First-principles data

SmInF6 (space group Imma) was studied in DFT (PBE) (remark: 4f moments left out), where its net moment m per formula unit equals 0.00 Bohr magnetons.
La2O2(TeO3) (space group P2_1, #4) was studied in DFT (PBE), where its total spin moment per formula unit equals 0.00 μB.